H2N–Si(CH2)–Si–H dimers at +1.5% strain
functional: r²SCAN ΔSCF with a full core hole
N(1s) core-electron binding energy shift: 0.07 eV
shift in 2p binding energy of the Si atom on the left: 0.76 eV
Si 2p XPS shift of the right-hand atom: 0.34 eV